Calculated properties

Formula & Symmetry & Theory & Result \\
\hline
rhombohedral ScGaO3 & R3c, #161 & PET-OMAD-S (machine-learned potential) & cell volume (hexagonal axes, 30 atoms) 317.8 Å³; volume per atom 10.59 Å³ \\
orthorhombic Ga4N3Sb & Amm2, #38 & GFN1-xTB (tight binding) & cell volume 266.2 Å³; number of atoms in the cell 16 \\
trigonal Al3Ga2Y3N8 & P3m1, #156 & r2SCAN & cell volume 214.6 Å³; number of atoms in the cell 16; volume per atom 13.41 Å³ \\
trigonal HfFeN2 & P3m1, #156 & r2SCAN & cell volume 47.48 Å³; number of formula units Z 1 \\
orthorhombic AlAuTi & Immm, #71 & rSCAN & cell volume 194.1 Å³; number of atoms in the cell 12; volume per atom 16.18 Å³ \\
O3-RhNaO2 & - & MACE-MPA-0 (machine-learned potential) & cell volume (hexagonal axes, 12 atoms) 136.1 Å³ \\
tetragonal Pd5Ti3 & P4/mmm, #123 & PBE & cell volume (Z = 1) 125.6 Å³; volume per atom 15.70 Å³ \\
orthorhombic U3O6S2 & Amm2, #38 & r²SCAN+U & cell volume 386.1 Å³; number of formula units Z 2 \\
Ca2Bi & I4/mmm & PET-OMAD-S (machine-learned potential) & cell volume 384.1 Å³; number of formula units Z 4; volume per atom 32.01 Å³ \\
trigonal Al4Co2CaSi3 & P-3m1, #164 & r2SCAN & cell volume (Z = 1) 165.5 Å³ \\
cubic Si31Bi & I-43m, #217 & r2SCAN & cell volume (64 atoms) 1318 Å³; volume per atom 20.60 Å³ \\
monoclinic Al3InSb2As2 & Cm, #8 & SCAN+rVV10 & cell volume 432.3 Å³; number of formula units Z 2; volume per atom 27.02 Å³ \\
monoclinic GaB4AsSb4 & Cm, #8 & MACE-MPA-0 (machine-learned potential) & cell volume (20 atoms) 385.2 Å³ \\
KAgBa2Sb2 & P-6m2 & r2SCAN & cell volume (12 atoms) 434.5 Å³ \\
Ti2V3Rh & R-3m & SevenNet-0 (machine-learned potential) & cell volume (hexagonal axes) 271.4 Å³; number of formula units Z 3; volume per atom 15.08 Å³ \\
Ti6MoSn & Pm-3 & r²SCAN+SOC & cell volume 137.9 Å³; number of atoms in the cell 8 \\
K3Cu3SeS2 & Cmcm & r²SCAN+rVV10 & cell volume 788.8 Å³; number of atoms in the cell 36; volume per atom 21.91 Å³ \\
trigonal lithium metaniobate & - & PET-OMAD-S (machine-learned potential) & cell volume (hexagonal axes) 315.6 Å³; number of formula units Z 6; volume per atom 10.52 Å³ \\
hexagonal AlZrMg & P-62m, #189 & r2SCAN & cell volume 178.9 Å³; number of formula units Z 3 \\
orthorhombic GaCsP & Immm, #71 & r2SCAN & cell volume (Z = 4) 397.6 Å³ \\
trigonal SnHfS3Te & P3m1, #156 & LDA & cell volume (6 atoms) 139.9 Å³ \\
RbCaCl3 & R-3c & r²SCAN+rVV10 & cell volume (hexagonal axes) 889.8 Å³; number of formula units Z 6 \\
tetragonal lithium metagallate & I41/amd, #141 & PBEsol & cell volume (16 atoms) 138.8 Å³ \\
orthorhombic palladium monogermanide & - & PET-MAD-S 1.6 (machine-learned potential) & cell volume 129.7 Å³; number of atoms in the cell 8 \\
CaMg2Sb2 & P-3m1 & PET-OMat-S (machine-learned potential) & cell volume 144.4 Å³; number of formula units Z 1 \\
K3Rb2AuO2Te & P-4m2 & r²SCAN+D3(BJ)-ATM & cell volume (9 atoms) 278.5 Å³ \\
trigonal potassium hexafluoroplumbate(IV) & P-3m1, #164 & r²SCAN+rVV10 & cell volume (9 atoms) 138.6 Å³ \\
cubic calcium zirconium hexafluoride & - & r2SCAN & cell volume (32 atoms) 621.3 Å³ \\
monoclinic Co2Fe8Ge & C2/m, #12 & r2SCAN & cell volume (Z = 2) 259.2 Å³ \\
rhombohedral GaYH6 & R-3m, #166 & HSE06 & cell volume (hexagonal axes) 205.7 Å³; number of atoms in the cell 24 \\
monoclinic vanadium trichloride & C2/m, #12 & r²SCAN+D3(BJ) & cell volume 361.5 Å³; number of atoms in the cell 16 \\
TaC & P63/mmc & WC & cell volume (4 atoms) 51.83 Å³; volume per atom 12.96 Å³ \\